{"formula": "Y3MgNi2", "sg": "P4/mmm", "xc": "r2SCAN", "formation energy [eV/atom]": -0.2}
{"formula": "As1 In2 Li1 S2", "sg": "I-4m2, #119", "xc": "N12", "atomic volume [Å³ per atom]": 24}
{"formula": "BaSr11Al4O16F4", "sg": "P422", "xc": "r2SCAN", "mean force-constant self-term for Ba [N/m]": 109, "mean force-constant self-term for Sr [N/m]": 128, "mean force-constant self-term for Al [N/m]": 454, "mean force-constant self-term for O [N/m]": 177, "mean force-constant self-term for F [N/m]": 79}
{"formula": "Ba2InReO6", "sg": "Fm-3m", "xc": "r2SCAN", "11 component of the elastic stiffness tensor in Voigt notation [GPa]": 228, "12 component of the elastic stiffness tensor in Voigt notation [GPa]": 127, "44 component of the elastic stiffness tensor in Voigt notation [GPa]": 69.4}
{"formula": "Mg2Pd4SnBi", "sg": "R-3m", "xc": "r2SCAN", "spectral position of the reflectivity minimum [nm]": 530, "reflectance at the dip [%]": 43}
{"formula": "In1 O4 P1", "sg": "Cmmm, #65", "case": "sheared by +5.4% between the [010] and [100] axes", "xc": "r2SCAN", "strain energy E_s [meV per atom]": 4.272, "shear stress component [GPa]": 2.685}
{"formula": "Al7 As4 P2 Sb1", "sg": "R3m, #160", "xc": "r2SCAN", "volumetric mass density [g/cm^3]": 3.459, "mean nearest-neighbor separation [Å]": 2.438, "cell length a [Å]": 4.022, "unit cell dimension c [Å]": 69.10, "⟨d_NN⟩ (Al site, 4-fold coordination) [Å]": 2.466}
{"formula": "Mg3 Mo1 O6", "sg": "R3, #146", "xc": "r2SCAN", "Mg root mean square displacement (1D RMSD) at 298 K [Å]": 0.075, "Mo root mean square displacement (1D RMSD) at 298 K [Å]": 0.058, "O root mean square displacement (1D RMSD) at 298 K [Å]": 0.074}
{"formula": "N1 Zr6", "sg": "P-31m, #162", "case": "(2-1-11) slab", "xc": "r2SCAN", "surface formation energy [J m-2]": 1.8}
{"formula": "Ge4 La2 Pd3 Pt1", "sg": "P-4m2, #115", "xc": "r2SCAN", "perceptual lightness L*": 75, "CIE 1976 a* coordinate": -3, "CIE b*": 9, "metric chroma C*_ab": 10}
{"formula": "B12 Tb1", "sg": "Fm-3m, #225", "xc": "r2SCAN", "number of electrons in occupied 5d states per Tb atom": 2.0, "occupied Tb 5d band center relative to the Fermi level [eV]": -4.65, "number of electrons in occupied 2p states per B atom": 2.3, "occupied B 2p band center relative to the Fermi level [eV]": -5.08}
{"formula": "K5 S5 U1", "sg": "C2/m, #12", "xc": "r²SCAN+rVV10 shifted to the HSE06 gap", "refractive index along the a axis at 589 nm": 2.06, "refractive index at 589 nm normal to the ab plane": 2.08, "refractive index n_b at 589 nm": 2.11}
{"formula": "I41/a BaMoO4(001)/F-43m CdS(100)", "xc": "r²SCAN+rVV10 with HSE06 band edges", "valence band offset E_v(BaMoO4) − E_v(CdS) [eV]": -2.30, "conduction band offset E_c(BaMoO4) − E_c(CdS) [eV]": 1.11}
{"formula": "LaSc2Si4", "sg": "Immm", "case": "(100) surface", "xc": "r2SCAN", "surface formation energy [J m-2]": 1.1}
{"formula": "Ga2 Mg1 Te4", "sg": "Ama2, #40", "xc": "revTPSS", "formation energy [eV/atom]": -0.4}
{"formula": "Cu1 La1 Ni1 Y1", "sg": "Amm2, #38", "xc": "r2SCAN", "product of resistivity and electron mean free path along the least favourable axis [×10⁻¹⁶ Ω m²]": 18.2}
{"formula": "BaMo3Te3", "sg": "P63/m", "xc": "r²SCAN+rVV10", "mean force-constant self-term for Ba [N/m]": 52, "mean force-constant self-term for Mo [N/m]": 243, "mean force-constant self-term for Te [N/m]": 99}
{"formula": "Al2 Fe9 Zn1", "sg": "P-3m1, #164", "xc": "LDA (VWN)", "total magnetic moment per atom [μB/atom]": 1.6}
{"formula": "C1 Se2", "sg": "P42/mnm, #136", "case": "pressurized to 4 GPa", "xc": "DD-RSH-CAM", "calculated band gap [eV]": 2.3}
{"formula": "geikielite (MgTiO3)", "xc": "r2SCAN", "m_n* parallel to the (001) plane [m_0]": 4.1, "effective electron mass in the c direction [m_0]": 13}
{"formula": "As3 Ga3 Ti10", "sg": "P-62m, #189", "xc": "r2SCAN", "line resistivity at 8 nm linewidth and 300 K (square cross-section, r2SCAN with any spin-orbit coupling correction) [μΩ-cm]": 51.7, "Drude transport lifetime τ_tr at T = 300 K [fs]": 14.0, "electrical resistivity due to phonon scattering at 77 K in the Ziman approximation, using r2SCAN with any correction for spin-orbit interaction [μΩ-cm]": 9.05, "r2SCAN plasma frequency [eV]": 2.20, "relative increase in electron-phonon resistivity with temperature at 300 K in r²SCAN (spin-orbit correction included, if any) [% per K]": 0.378, "ρ_max/ρ_min over directions (r2SCAN, SOC-corrected where applicable)": 2.37}
{"formula": "R3m MoS2(0001)/F-43m GaN(111)A", "xc": "r²SCAN+rVV10 with HSE06 band edges", "valence band offset E_v(MoS2) − E_v(GaN) [eV]": 2.02, "conduction band offset E_c(MoS2) − E_c(GaN) [eV]": 0.42}
{"formula": "CdBeTe2", "sg": "Pmc21", "case": "at 300 K", "xc": "r²SCAN+rVV10", "cutoff frequency for 50% of the phonon heat transport [cm⁻¹]": 31, "cutoff frequency for 90% of the phonon heat transport [cm⁻¹]": 86}
{"formula": "Li2 O2 Pd1", "sg": "Immm, #71", "case": "thulium-for-palladium substitution", "xc": "HSE06", "remark": "further charges may be stable; 4f levels left out", "(1+/0) thermodynamic transition level above the valence band edge [eV]": 2.25, "donor ionization energy (1+/0) [eV]": 0.95}
{"formula": "Nb1 Ru2 Sc1", "sg": "Pmma, #51", "xc": "r2SCAN", "zz component of the Sc electric-field-gradient tensor in its principal axis system [×10²¹ V/m²]": -0.85, "EFG asymmetry parameter η at the Sc site": 0.42, "Sc quadrupolar coupling constant C_Q (absolute value) [MHz]": 4.50, "highest NQR transition frequency for Sc [MHz]": 0.947, "zz component of the Nb electric-field-gradient tensor in its principal axis system [×10²¹ V/m²]": 2.22, "EFG asymmetry parameter η at the Nb site": 0.10}
{"formula": "I6 In1 Li2 Sb1", "sg": "R-3, #148", "xc": "r²SCAN+rVV10", "EFG asymmetry parameter η at the Sb site": 0.00, "Sb quadrupolar coupling constant C_Q (absolute value) [MHz]": 13.8, "highest NQR transition frequency for Sb [MHz]": 4.13, "zz component of the I electric-field-gradient tensor in its principal axis system [×10²¹ V/m²]": 35.7, "EFG asymmetry parameter η at the I site": 0.22, "I quadrupolar coupling constant C_Q (absolute value) [MHz]": 594}
{"formula": "K2 Na1 Pa1 Te4", "sg": "P2/m, #10", "xc": "r²SCAN+rVV10", "atomic volume [Å³ per atom]": 36}
{"formula": "BaSn2S5", "sg": "Pccn", "xc": "r²SCAN+rVV10", "11 component of the elastic stiffness tensor in Voigt notation [GPa]": 106, "12 component of the elastic stiffness tensor in Voigt notation [GPa]": 32.3, "13 component of the elastic stiffness tensor in Voigt notation [GPa]": 19.2, "22 component of the elastic stiffness tensor in Voigt notation [GPa]": 65.5, "23 component of the elastic stiffness tensor in Voigt notation [GPa]": 27.5, "33 component of the elastic stiffness tensor in Voigt notation [GPa]": 47.0}
{"formula": "Ba3 O9 Sb2 Sr1", "sg": "P-1, #2", "case": "T = 300 K", "xc": "r2SCAN", "frequency ω at which the normalized cumulative κ_L of 100 nm grains reaches 50% [cm⁻¹]": 64, "frequency ω at which the normalized cumulative κ_L of 100 nm grains reaches 90% [cm⁻¹]": 425}
{"formula": "Ba1 Cr1 O5 Sr2", "sg": "I4/mcm, #140", "xc": "r²SCAN+U", "average phonon frequency of the Ba atoms [cm⁻¹]": 96, "average phonon frequency of the Sr atoms [cm⁻¹]": 138, "average phonon frequency of the Cr atoms [cm⁻¹]": 346, "average phonon frequency of the O atoms [cm⁻¹]": 347}
{"formula": "Br1 Fe1 O2", "sg": "P2/c, #13", "xc": "r²SCAN+U", "average electron effective mass [m_0]": 2.20}
{"formula": "baddeleyite-type TiO2", "sg": "P21/c", "xc": "r2SCAN", "average Bader charge of Ti [e]": 2.34, "average Bader charge of O [e]": -1.17}